Calculations on CsPd5Pb3 (No. 123) with DFT (r2SCAN) yield a unit cell volume of 218.2 Å³, a number of formula units Z of 1 and a volume per atom of 24.24 Å³.